Er4YAl15 (space group R-3m, rhombohedral) was studied in r²SCAN, where its percent expansion of the a axis for 1% volume expansion equals 0.37 and its % change in c per 1% change in cell volume equals 0.27.

AgAsS2 (space group R-3) was studied in r²SCAN, where its percent expansion of the a axis for 1% volume expansion equals 0.02 and its % change in c per 1% change in cell volume equals 0.95.

Hg3AsS4Br (space group P63mc) was studied in r²SCAN, where its percent expansion of the a axis for 1% volume expansion equals 0.07 and its % change in c per 1% change in cell volume equals 0.85.

Within r²SCAN, ScNi5 (space group P6/mmm, hexagonal) is found to have a percent expansion of the a axis for 1% volume expansion of 0.36 and a % change in c per 1% change in cell volume of 0.29.

Within r²SCAN, WGe2 (space group Pnma) is found to have a percent expansion of the a axis for 1% volume expansion of 0.38, a Δb/b (%) per 1% ΔV/V of 0.36 and a % change in c per 1% change in cell volume of 0.26.

Mg3TeSe2 (space group Cc, monoclinic) was studied in r2SCAN+rVV10, where its percent expansion of the a axis for 1% volume expansion equals 0.33, its Δb/b (%) per 1% ΔV/V equals 0.34 and its % change in c per 1% change in cell volume equals 0.33.

ordered CoGa0.75Al0.25 (space group P4/mmm, tetragonal) was studied in r²SCAN, where its percent expansion of the a axis for 1% volume expansion equals 0.36 and its % change in c per 1% change in cell volume equals 0.27.

Within r2SCAN+rVV10, BPS4 (space group I222, orthorhombic) is found to have a percent expansion of the a axis for 1% volume expansion of 0.06, a Δb/b (%) per 1% ΔV/V of 0.52 and a % change in c per 1% change in cell volume of 0.42.

In2Se3 (space group Imm2, orthorhombic) was studied in r2SCAN+rVV10, where its percent expansion of the a axis for 1% volume expansion equals 0.25, its Δb/b (%) per 1% ΔV/V equals 0.29 and its % change in c per 1% change in cell volume equals 0.46.

Sr2Nb5O9 (space group P4/mmm, tetragonal) was studied in r²SCAN, where its percent expansion of the a axis for 1% volume expansion equals 0.30 and its % change in c per 1% change in cell volume equals 0.41.

Within r²SCAN, Ba2Ca2Cu3HgO8 (space group P4/mmm) is found to have a percent expansion of the a axis for 1% volume expansion of 0.23 and a % change in c per 1% change in cell volume of 0.54.

Within r²SCAN, CaZnSiO4·H2O (space group Cc, monoclinic) is found to have a percent expansion of the a axis for 1% volume expansion of 0.37, a Δb/b (%) per 1% ΔV/V of 0.43 and a % change in c per 1% change in cell volume of 0.21.

LaRuGe3 (space group I4mm) was studied in r²SCAN, where its percent expansion of the a axis for 1% volume expansion equals 0.32 and its % change in c per 1% change in cell volume equals 0.35.

Within r²SCAN, Zr3O (space group R-3c, rhombohedral) is found to have a percent expansion of the a axis for 1% volume expansion of 0.33 and a % change in c per 1% change in cell volume of 0.34.

Within r²SCAN, Zr3Cu4Si2 (space group P-62m, hexagonal) is found to have a percent expansion of the a axis for 1% volume expansion of 0.36 and a % change in c per 1% change in cell volume of 0.28.

α-CsReO4 (space group I4_1/amd, tetragonal) was studied in r²SCAN, where its percent expansion of the a axis for 1% volume expansion equals 0.41 and its % change in c per 1% change in cell volume equals 0.18.

TiVO4 (space group C2/m) was studied in r2SCAN+U, where its percent expansion of the a axis for 1% volume expansion equals 0.36, its Δb/b (%) per 1% ΔV/V equals 0.34 and its % change in c per 1% change in cell volume equals 0.27.

Within r2SCAN+U, BaNd2Mn2O7 (space group I4/mmm, tetragonal) is found to have a percent expansion of the a axis for 1% volume expansion of 0.35 and a % change in c per 1% change in cell volume of 0.31.

Within r²SCAN, Hf2Ni (space group I4/mcm, tetragonal) is found to have a percent expansion of the a axis for 1% volume expansion of 0.26 and a % change in c per 1% change in cell volume of 0.48.

Within r²SCAN, Nb4GaC3 (space group P6_3/mmc, hexagonal) is found to have a percent expansion of the a axis for 1% volume expansion of 0.30 and a % change in c per 1% change in cell volume of 0.39.

Ca2GeSiN4 (space group I-4, tetragonal) was studied in r²SCAN, where its percent expansion of the a axis for 1% volume expansion equals 0.09 and its % change in c per 1% change in cell volume equals 0.81.

Sb2Te2S (space group R-3m, rhombohedral) was studied in r2SCAN+rVV10, where its percent expansion of the a axis for 1% volume expansion equals 0.15 and its % change in c per 1% change in cell volume equals 0.70.

Within r²SCAN, SrAu2Ga2 (space group P4/nmm, tetragonal) is found to have a percent expansion of the a axis for 1% volume expansion of 0.40 and a % change in c per 1% change in cell volume of 0.21.

ZnSb2F12 (space group P-1, triclinic) was studied in r2SCAN+rVV10, where its percent expansion of the a axis for 1% volume expansion equals 0.39, its Δb/b (%) per 1% ΔV/V equals 0.20 and its % change in c per 1% change in cell volume equals 0.44.